| compound | symmetry | case | theory | result |
|---|---|---|---|---|
| CoAu3Al4 | P-3m1, No. 164 | - | PBEsol+DMFT | largest lasting moment of a d shell in the paramagnet 0.135 μB; largest instantaneous moment of a d shell 1.321 μB; mass enhancement of the quasiparticles 1.137 |
| Ti5AlC2 | P-6m2 | - | r²SCAN | volume 14.1 Å³ per atom |
| NaAlO2 | I-42d | - | the relaxation of a second structure type (r²SCAN+rVV10) | computed change of the functional's gap to the α-NaFeO2-type form 1.06 eV; change of volume to the α-NaFeO2-type form -22.3 % |
| V2WC3 | P6_3/mmc, No. 194 | - | r²SCAN | net moment 0.00 μB per atom |
| Na3CeCr2Se6 | C2/m, No. 12 | - | r²SCAN | resistivity times mean free path along worst axis 494 ×10⁻¹⁶ Ω m²; spin polarisation of current 100 % |
| NaSnBr3 | Cmc2_1, No. 36 | two-dimensional crystal, 2 layers | r²SCAN+rVV10 | cleavage energy 0.16 J/m² |
| MgSbF5 | P2_1/c, No. 14 | - | r²SCAN | rms displacement along one axis at 298 K (Mg) 0.091 Å; rms displacement along one axis at 298 K (Sb) 0.088 Å; rms displacement along one axis at 298 K (F) 0.128 Å |
| CaPbLaOF5 | P3m1 | (01-11) surface | r²SCAN | surface energy 0.46 J/m² |